Computed values

- LuTi5Pt5AuGe6 (space group Cm): DFT-r2SCAN total spin moment per formula unit 0.00 μB